Crystal & Space group & Theory & Result \\
\hline
La$_{32}$PN$_{31}$ & #99 & r2SCANh & cell volume (64 atoms) 1218 Å³ \\
Sr2GeTe4 & P21/m & r2SCAN+rVV10 & volume of the conventional unit cell 486.9 Å³; number of formula units Z 2 \\
PbReO3F3 & R3 & r2SCAN+rVV10 & unit cell volume (hexagonal axes) 318.7 Å³; number of formula units Z 3 \\
AgCu$_{3}$O$_{2}$ & #166 & r2SCAN+U & unit-cell volume (hexagonal axes) 253.6 Å³; number of formula units Z 3 \\
zinc-blende aluminium phosphide & #216 & RPBE & unit cell volume (8 atoms) 169.9 Å³; volume per atom 21.24 Å³ \\
Cd$_{4}$ZnS$_{3}$Se$_{2}$ & #8 & GGA-PBEsol & conventional cell volume (20 atoms) 496.1 Å³; volume per atom 24.81 Å³ \\
Co2PtNi4 & Imm2 & PET-OMat-S (machine-learned potential) & volume of the conventional unit cell (Z = 2) 162.3 Å³ \\
α-cristobalite silicon dioxide & - & MACE-MPA-0 (machine-learned potential) & volume of the unit cell (12 atoms) 186.1 Å³; volume per atom 15.51 Å³ \\